Calculated properties

Formula  Space group  Functional  Cell volume (hexagonal axes, Z = 3) [Å³]
rhombohedral SrSnH6 (strontium tin hydride)  R-3  DFT-PBEsol  259.9